{"formula": "Ba4Sr2La2Co4O15", "sg": "Cc", "xc": "r2SCAN+U", "mean Bader basin volume (Ba) [Å³]": 23.5, "mean Bader basin volume (Sr) [Å³]": 16.2, "mean Bader basin volume (La) [Å³]": 17.2, "mean Bader basin volume (Co) [Å³]": 9.3, "mean Bader basin volume (O) [Å³]": 14.4}
{"formula": "HfNI", "sg": "R-3m", "xc": "r2SCAN+rVV10", "mean Bader basin volume (Hf) [Å³]": 11.6, "mean Bader basin volume (N) [Å³]": 13.7, "mean Bader basin volume (I) [Å³]": 36.4}
{"formula": "MgZrCuZn", "sg": "F-43m", "xc": "DFT (r2SCAN)", "mean Bader basin volume (Mg) [Å³]": 5.8, "mean Bader basin volume (Zr) [Å³]": 16.2, "mean Bader basin volume (Cu) [Å³]": 22.2, "mean Bader basin volume (Zn) [Å³]": 22.5}
{"formula": "AgBiFe2O6(O2)", "sg": "P1", "xc": "r2SCAN+U", "mean Bader basin volume (Ag) [Å³]": 16.4, "mean Bader basin volume (Bi) [Å³]": 18.2, "mean Bader basin volume (Fe) [Å³]": 7.5, "mean Bader basin volume (O) [Å³]": 13.3}
{"formula": "YU3P4", "sg": "Cmmm", "xc": "DFT (r2SCAN)", "mean Bader basin volume (Y) [Å³]": 15.2, "mean Bader basin volume (U) [Å³]": 21.2, "mean Bader basin volume (P) [Å³]": 26.5}
{"formula": "NpTaO6", "sg": "C2/m", "xc": "DFT (r2SCAN)", "mean Bader basin volume (Np) [Å³]": 13.3, "mean Bader basin volume (Ta) [Å³]": 9.1, "mean Bader basin volume (O) [Å³]": 15.7}
{"formula": "NbV5Cr6", "sg": "Immm", "xc": "DFT (r2SCAN)", "mean Bader basin volume (Nb) [Å³]": 15.8, "mean Bader basin volume (V) [Å³]": 11.7, "mean Bader basin volume (Cr) [Å³]": 14.1}
{"formula": "Sc4SnCBi", "sg": "Cmcm", "xc": "DFT (r2SCAN)", "mean Bader basin volume (Sc) [Å³]": 12.1, "mean Bader basin volume (Sn) [Å³]": 42.6, "mean Bader basin volume (C) [Å³]": 16.9, "mean Bader basin volume (Bi) [Å³]": 42.5}
{"formula": "Sr2CuIn3", "sg": "Fmmm", "xc": "DFT (r2SCAN)", "mean Bader basin volume (Sr) [Å³]": 20.7, "mean Bader basin volume (Cu) [Å³]": 24.9, "mean Bader basin volume (In) [Å³]": 34.7}
{"formula": "Rb3AcBr6", "sg": "P2_1/c", "xc": "r2SCAN+rVV10", "mean Bader basin volume (Rb) [Å³]": 29.6, "mean Bader basin volume (Ac) [Å³]": 25.4, "mean Bader basin volume (Br) [Å³]": 46.9}
{"formula": "Nb4PtC2", "sg": "Cmcm", "xc": "DFT (r2SCAN)", "mean Bader basin volume (Nb) [Å³]": 13.1, "mean Bader basin volume (Pt) [Å³]": 23.1, "mean Bader basin volume (C) [Å³]": 11.9}
{"formula": "trigonal PtBi2", "sg": "P31m", "xc": "r2SCAN+rVV10", "mean Bader basin volume (Pt) [Å³]": 22.3, "mean Bader basin volume (Bi) [Å³]": 27.9}